Computed values

- D019 Co3Mo: HSE12s (remark: doubtful) unit-cell volume 116.8 Å³, number of formula units Z 2, volume per atom 14.59 Å³
- tetragonal NiFe4Ti5 (P4/mmm): r2SCAN+rVV10 cell volume 127.0 Å³, number of formula units Z 1
- tetragonal Rb2GeBr4 (P42/m): DFT (r2SCAN) conventional cell volume (Z = 4) 1162 Å³
- rhombohedral Fe2BiAlO6 (R3): MACE-MPA-0 (machine-learned potential) conventional cell volume (hexagonal axes, Z = 3) 344.8 Å³